Calculations on PtZn5 in Cmmm with DFT-r2SCAN yield a formation energy relative to the convex hull of 55 meV per atom, a crystal binding energy relative to isolated atoms of 2.44 eV per atom, a density of states at the Fermi level of 0.24 per eV per atom, a band-structure Sommerfeld coefficient γ_band of 3.36 mJ/(mol K²), a volumetric mass density of 10.35 g/cm3 and a SOC-corrected formation energy of -0.258 eV per atom. With DFT-r2SCAN, we obtain for TiTa₂V₂B₆ in Cmmm a formation energy relative to the convex hull of 32 meV per atom, a crystal binding energy relative to isolated atoms of 7.03 eV per atom, a density of states at the Fermi level of 0.24 per eV per atom, a band-structure Sommerfeld coefficient γ_band of 6.2 mJ/(mol K²), a volumetric mass density of 8.96 g/cm3 and a SOC-corrected formation energy of -0.927 eV per atom. With DFT-r2SCAN, we obtain for Ca₂CoGa₃ in P6₃/mmc a formation energy relative to the convex hull of 86 meV per atom, a crystal binding energy relative to isolated atoms of 3.30 eV per atom, a density of states at the Fermi level of 0.42 per eV per atom, a band-structure Sommerfeld coefficient γ_band of 6.00 mJ/(mol K²) and a volumetric mass density of 5.15 g/cm3. With DFT-r2SCAN, we obtain for Sc₅Al₂ in R3̄m a formation energy relative to the convex hull of 62 meV per atom, a crystal binding energy relative to isolated atoms of 4.17 eV per atom, a density of states at the Fermi level of 0.85 per eV per atom, a band-structure Sommerfeld coefficient γ_band of 14.07 mJ/(mol K²) and a volumetric mass density of 3.07 g/cm3.